Antisite S on the Sb sublattice in rhombohedral CdGaSSb [#160] was studied in r²SCAN+rVV10 with HSE06 band edges, where its (+/0) thermodynamic transition level above the valence band edge equals 0.90 eV and its donor ionization energy (+/0) equals 0.01 eV.